orthorhombic SmMnO₃ (samarium manganite) in #62, at 300 kelvin; r2SCAN+U; ω at 50% κph accumulation (100 nm grains) 81 cm-1; ω at 90% κph accumulation (100 nm grains) 384 cm-1